r²SCAN+rVV10 run on (H3O)Cl·H2O (P21/c) finished: electron density-of-states effective mass = 0.44 m₀, Nc at 300 K = 7.3e+18 cm⁻³, splitting between the lowest and second-lowest conduction bands = 1.15 eV, hole effective mass mp* = 3.3 m₀, DOS effective mass m*_DOS (holes) = 5.8 m₀, effective density of states in the valence band at 300 K = 3.5e+20 cm⁻³
r²SCAN+rVV10 run on LaGeSe3 (P21/c) finished: electron density-of-states effective mass = 0.97 m₀, Nc at 300 K = 2.4e+19 cm⁻³, splitting between the lowest and second-lowest conduction bands = 0.27 eV, hole effective mass mp* = 0.99 m₀, DOS effective mass m*_DOS (holes) = 1.1 m₀, effective density of states in the valence band at 300 K = 2.7e+19 cm⁻³
r²SCAN+rVV10 run on indium monofluoride (InF) (Aem2) finished: electron density-of-states effective mass = 1.0 m₀, Nc at 300 K = 2.7e+19 cm⁻³, splitting between the lowest and second-lowest conduction bands = 1.16 eV, hole effective mass mp* = 0.64 m₀, DOS effective mass m*_DOS (holes) = 0.93 m₀, effective density of states in the valence band at 300 K = 2.2e+19 cm⁻³
r²SCAN+rVV10 run on AuAlTe2 (gold aluminum telluride) (P1) finished: electron density-of-states effective mass = 0.72 m₀, Nc at 300 K = 1.5e+19 cm⁻³, splitting between the lowest and second-lowest conduction bands = 0.19 eV, hole effective mass mp* = 0.43 m₀, DOS effective mass m*_DOS (holes) = 0.52 m₀, effective density of states in the valence band at 300 K = 9.5e+18 cm⁻³